Simulation summary

Within r2SCAN, rock salt rubidium fluoride is found to have a distance to the next valence band of 0.00 eV.
triclinic C$_{24}$H$_{26}$O$_{6}$S$_{2}$ (P$\bar{1}$) was studied in r2SCAN+rVV10, where its distance to the next valence band equals 0.33 eV.
rhombohedral lanthanum sesquioxide (La$_{2}$O$_{3}$) (R$\bar{3}$) was studied in r2SCAN, where its distance to the next valence band equals 0.03 eV.
monoclinic K$_{2}$Ag$_{2}$ThS$_{4}$ (C2/m) was studied in r2SCAN+rVV10, where its distance to the next valence band equals 0.47 eV.
Within r2SCAN+rVV10, K3Dy2TmSe6 (C2/m) is found to have a distance to the next valence band of 0.00 eV.
monoclinic Zn$_{2}$HfO$_{4}$ (C2/m) was studied in r2SCAN, where its distance to the next valence band equals 0.03 eV.
Within r2SCAN+rVV10, orthorhombic K$_{3}$Na$_{2}$SnP$_{3}$ (Cmce) is found to have a distance to the next valence band of 0.00 eV.
Within r2SCAN, monoclinic Mg$_{2}$VNi$_{3}$Sb$_{3}$ (Cc) is found to have a distance to the next valence band of 0.22 eV.
Within r2SCAN+rVV10, RbSnBr2F (P21/m) is found to have a distance to the next valence band of 0.28 eV.
Within r2SCAN, rhombohedral K$_{2}$Sn$_{2}$O$_{3}$ (R$\bar{3}$m) is found to have a distance to the next valence band of 2.17 eV.
Within r2SCAN+rVV10, triclinic C$_{12}$H$_{18}$Cl$_{2}$N$_{2}$PdS (P$\bar{1}$) is found to have a distance to the next valence band of 0.05 eV.
Within r2SCAN+rVV10, trigonal Pb$_{2}$BrCl$_{3}$ (P3m1) is found to have a distance to the next valence band of 0.00 eV.
trigonal NaTlSnF$_{6}$ (P312) was studied in r2SCAN, where its distance to the next valence band equals 1.75 eV.
Within r2SCAN+rVV10, orthorhombic Tl$_{2}$B$_{2}$S$_{5}$ (Cmcm) is found to have a distance to the next valence band of 0.02 eV.
Within r2SCAN, orthorhombic chromium disilicide (CrSi$_{2}$) (Fddd) is found to have a distance to the next valence band of 1.95 eV.
monoclinic KIn(SO$_{4}$)$_{2}$ (C2/m) was studied in r2SCAN, where its distance to the next valence band equals 0.09 eV.